formula	symmetry	functional	bulk modulus [GPa]
Ag2Sr	Imma, orthorhombic	r2SCAN	46